First-principles data

According to r2SCAN meta-GGA, Ca3La2Ge4 [P21/c] has a formation energy of -0.90 eV/atom.
According to r²SCAN+rVV10, P-3m1 CaI2(0001) on P-3m1 La2O3(0001) has a work of separation of 0.22 J/m², a shortest distance across of 3.40 Å and an interface dipole of -0.16 eV.
At the r2SCAN meta-GGA level, Ba2WMoO8 [I-4] shows a highest phonon frequency of 940 cm-1, a mean phonon frequency of 341 cm-1, a Debye temperature of the mean phonon frequency of 655 K, a widest phonon gap of 410 cm-1, a zero point energy of 63.5 meV/atom and an isochoric specific heat at 298 K of 0.339 J/(g K).
According to PET-OMAD-S (machine-learned potential), La4RuAu3 [Pmm2] (remark: doubtful: it relaxed to a cell whose proportions differ from the given one's by over 8%) has a formation energy of -0.71 eV/atom.